AuKC2 in P4/mmm | PBEsol | volume: 23.0 Å³/atom
Rh6RuNi in P4/mmm | r²SCAN | volume: 13.4 Å³/atom